DFT results

O6 Pu1 Rh2 Tl2 (C2/m, no. 12)
functional: r2SCAN
unit-cell volume: 345.4 Å³
number of atoms in the cell: 22